Within band alignment (HSE06, as a correction to r2SCAN+rVV10), a (010)-oriented wurtz-stannite Ag2CdGeS4 surface is found to have a HSE06 min(CBO, VBO) vs. InP of -0.18 eV, a hybrid-functional (HSE06) hole barrier ΔEv from InP for the most stable surface of 0.55 eV and a conduction-band discontinuity with respect to InP (HSE06 hybrid functional, lowest-energy surface) of -0.18 eV.